{"compound": "Zr2Ge", "space_group": "P-62m", "method": "DFT-r2SCAN", "wavenumber shift per unit pressure of the highest-lying mode [cm-1/GPa]": 2.8, "mode Grüneisen parameter of the highest-frequency phonon": 1.27, "γ_min for phonon modes with ω ≥ 50 cm-1": 0.7, "bulk modulus [GPa]": 127}
{"compound": "BiLa₆O₁₂", "space_group": "R-3, No. 148", "method": "DFT-r2SCAN", "remark": "In frozen waves, with the same functional and other k-points, the mode nearest to the one at 80 cm⁻¹ lies at 90, so that frequency is doubtful", "wavenumber shift per unit pressure of the highest-lying mode [cm-1/GPa]": 7.2, "mode Grüneisen parameter of the highest-frequency phonon": 1.63, "γ_min for phonon modes with ω ≥ 50 cm-1": 0.6, "bulk modulus [GPa]": 128}
{"compound": "CrGa₂S₄", "space_group": "P-1, No. 2", "method": "r2SCAN+rVV10", "wavenumber shift per unit pressure of the highest-lying mode [cm-1/GPa]": 3.1, "mode Grüneisen parameter of the highest-frequency phonon": 0.28, "γ_min for phonon modes with ω ≥ 50 cm-1": -0.2, "bulk modulus [GPa]": 38}
{"compound": "Zr5CuSb3", "space_group": "P63/mcm", "method": "DFT-r2SCAN", "wavenumber shift per unit pressure of the highest-lying mode [cm-1/GPa]": 3.6, "mode Grüneisen parameter of the highest-frequency phonon": 1.67, "γ_min for phonon modes with ω ≥ 50 cm-1": 0.8, "bulk modulus [GPa]": 124}
{"compound": "chalcopyrite AlGaN₂", "method": "DFT-r2SCAN", "wavenumber shift per unit pressure of the highest-lying mode [cm-1/GPa]": 5.0, "mode Grüneisen parameter of the highest-frequency phonon": 1.42, "γ_min for phonon modes with ω ≥ 50 cm-1": 0.33, "bulk modulus [GPa]": 204}
{"compound": "Bi₃Ba₅", "space_group": "P6₃/mcm, No. 193", "method": "r2SCAN+rVV10", "wavenumber shift per unit pressure of the highest-lying mode [cm-1/GPa]": 5.9, "mode Grüneisen parameter of the highest-frequency phonon": 1.30, "γ_min for phonon modes with ω ≥ 50 cm-1": 0.5, "bulk modulus [GPa]": 25}
{"compound": "Ti₅CaO₁₁", "space_group": "Pnma, No. 62", "method": "DFT-r2SCAN", "wavenumber shift per unit pressure of the highest-lying mode [cm-1/GPa]": 5.5, "mode Grüneisen parameter of the highest-frequency phonon": 1.07, "γ_min for phonon modes with ω ≥ 50 cm-1": -2.5, "bulk modulus [GPa]": 178}
{"compound": "Cd3ZnTe4", "space_group": "I-42m", "method": "r2SCAN+rVV10", "wavenumber shift per unit pressure of the highest-lying mode [cm-1/GPa]": 7.8, "mode Grüneisen parameter of the highest-frequency phonon": 2.01, "γ_min for phonon modes with ω ≥ 50 cm-1": -0.9, "bulk modulus [GPa]": 45}
{"compound": "CuAu-ordered Ga₂AsP", "method": "DFT-r2SCAN", "wavenumber shift per unit pressure of the highest-lying mode [cm-1/GPa]": 5.2, "mode Grüneisen parameter of the highest-frequency phonon": 1.19, "γ_min for phonon modes with ω ≥ 50 cm-1": -0.8, "bulk modulus [GPa]": 80}
{"compound": "HfO2", "space_group": "Pca21", "method": "DFT-r2SCAN", "wavenumber shift per unit pressure of the highest-lying mode [cm-1/GPa]": 3.2, "mode Grüneisen parameter of the highest-frequency phonon": 0.96, "γ_min for phonon modes with ω ≥ 50 cm-1": 0.81, "bulk modulus [GPa]": 222, "experimental value": "HfO2 (PbCl2 type, Pnma): bulk modulus 340 GPa"}
{"compound": "GeSb₂Te₄", "space_group": "R3m, No. 160", "method": "r2SCAN+rVV10", "wavenumber shift per unit pressure of the highest-lying mode [cm-1/GPa]": 1.4, "mode Grüneisen parameter of the highest-frequency phonon": 0.24, "γ_min for phonon modes with ω ≥ 50 cm-1": 0.1, "bulk modulus [GPa]": 31}
{"compound": "n = 3 Ruddlesden-Popper Ti₃Ca₄O₁₀", "method": "DFT-r2SCAN", "wavenumber shift per unit pressure of the highest-lying mode [cm-1/GPa]": 6.1, "mode Grüneisen parameter of the highest-frequency phonon": 1.25, "bulk modulus [GPa]": 165}